Formula	Space group	Functional	Remark	Result
Hf3NbC2As2	P3m1	r2SCAN	-	formation enthalpy -1.02 eV atom⁻¹
Al2SeO6	Pnnm	r2SCAN	-	centroid of the Al-projected phonon DOS 418 cm^-1; centroid of the Se-projected phonon DOS 350 cm^-1; centroid of the O-projected phonon DOS 538 cm^-1
Sc4Ru2Sn5	P2/m	r2SCAN	metallic, and in good metals electrons carry most of the heat	B/G 1.84; longitudinal wave speed cL 4.53 km/s; transverse wave speed cT 2.55 km/s; vm 2.83 km/s; Debye temperature TD 304 K; minimal lattice thermal conductivity (k_min) 0.70 W/m-K
K3AuI2	I4/mmm	rev-vdW-DF2	-	volume per atom 41.9 Å³ per atom
Mg4Rh3Ag	R-3m	r2SCAN	-	ρλ along the worst axis 13.7 ×10⁻¹⁶ Ω m²
Pd2AgZn9	P4/mmm	r2SCAN	metallic, and in good metals electrons carry most of the heat	B/G 3.84; longitudinal wave speed cL 4.27 km/s; transverse wave speed cT 1.88 km/s; vm 2.12 km/s; Debye temperature TD 261 K; minimal lattice thermal conductivity (k_min) 0.76 W/m-K
NbVMo3	Cmcm	r2SCAN	-	real relative permittivity (n² − k²) at 633 nm -2.8; imaginary relative permittivity (2nk) at 633 nm 30
Sr2Fe2P2N	C2/m	r2SCAN	-	stiffness coefficient c11 167 GPa; stiffness coefficient c12 25.5 GPa; stiffness coefficient c13 35.4 GPa; stiffness coefficient c22 144 GPa; stiffness coefficient c23 45.0 GPa; stiffness coefficient c33 104 GPa